First-principles data

[r2SCAN] Mg2PtAu (No. 123): cell volume V (4 atoms) = 65.76 Å³
[rev-vdW-DF2] diamond cubic elemental silicon (No. 227): conventional cell volume (8 atoms) = 162.5 Å³
[r²SCAN+D3(BJ)] InAl3N4 (No. 160): volume of the conventional unit cell (hexagonal axes) = 276.7 Å³, number of formula units Z = 3
[LDA] Cu2MnAl Heusler alloy: conventional cell volume = 191.4 Å³, number of formula units Z = 4
[SCAN+rVV10] Hf2TiSiC4 (No. 156): cell volume = 109.0 Å³, number of formula units Z = 1
[r2SCAN] cervantite (antimony dioxide): unit cell volume = 313.0 Å³, number of atoms in the cell = 24
[PET-OMat-S (machine-learned potential)] Co8As3P (No. 6): volume of the unit cell = 141.0 Å³, number of formula units Z = 1, volume per atom = 11.75 Å³
[HSE06] LaCu5 (No. 216): volume of the unit cell = 378.3 Å³, number of formula units Z = 4
[TM] YSc2InN4 (No. 47): unit-cell volume = 100.7 Å³, number of atoms in the cell = 8, volume per atom = 12.59 Å³
[r²SCAN+D3(BJ)] TaWMoSe6 (No. 8): unit cell volume (Z = 2) = 375.2 Å³
[r²SCAN+rVV10] NiCo2Te6 (No. 162): volume of the conventional unit cell (Z = 1) = 203.0 Å³, volume per atom = 22.55 Å³
[r2SCAN] CuAu-ordered InGaSb2 (No. 115): unit cell volume = 128.0 Å³, number of formula units Z = 1, volume per atom = 32.00 Å³